Q: What does r2SCAN give for Nb5Ga2Al in I4/mcm?
A: The mean interband ε2 from 800 to 2500 nm is 34.

Q: What does r2SCAN give for tetragonal Pt₃ScSi₄Y₂ in P-4m2?
A: The mean interband ε2 from 800 to 2500 nm is 25.

Task: estimate the r2SCAN result for Sc2Rh3Au3 in Pmmm.
Answer: mean interband ε2 from 800 to 2500 nm 23

Task: estimate the r2SCAN result for Ba2AgAu3As4 in P-4m2.
Answer: mean interband ε2 from 800 to 2500 nm 22